Crystal, Space group, Functional, Remark, Result
zinc-blende InSb, F-43m, LAK, -, cell volume V 301.1 Å³; number of formula units Z 4
zinc-blende BeTe, -, BEEF-vdW, -, unit cell volume 184.0 Å³; number of formula units Z 4
AuI3Rb, C2/m, SevenNet-0+D3(BJ) (machine-learned potential), -, unit cell volume 790.9 Å³; number of formula units Z 4
CHfN2Ti2, P3m1, PBEsol, -, volume of the conventional unit cell (6 atoms) 61.60 Å³; volume per atom 10.27 Å³
Al2O5Si, C2/c, PET-OMat-S+D3(BJ) (machine-learned potential), -, volume of the conventional unit cell 273.1 Å³; number of formula units Z 4
Ga3IrP3Th5, P3m1, r2SCAN, -, cell volume 286.3 Å³; number of formula units Z 1; volume per atom 23.86 Å³
Cu3ScSe3, R-3, r2SCAN+rVV10, -, "unit cell volume (hexagonal axes, Z = 6) 762.7 Å³"
BeS4Zn3, P3m1, PBEsol, -, volume of the unit cell (8 atoms) 143.9 Å³; volume per atom 17.99 Å³
Au3GaSr2, Pmm2, HSE06, -, volume of the unit cell (6 atoms) 154.9 Å³
CsF5H4, I41/a, r2SCAN, -, volume of the unit cell (40 atoms) 620.0 Å³
Ge3C, P63mc, RPBE, -, conventional cell volume (Z = 2) 147.7 Å³
Cl2H4O2V, C2/m, SevenNet-0 (machine-learned potential), not the ground state, unit cell volume (18 atoms) 243.5 Å³